Simulation summary

r²SCAN+rVV10 run on Ni₅Ti₃ (space group No. 123) finished: volume of the unit cell = 98.84 Å³, number of formula units Z = 1
PBE run on V₂MoHfO₈ (space group No. 3) finished: unit-cell volume = 148.2 Å³, number of formula units Z = 1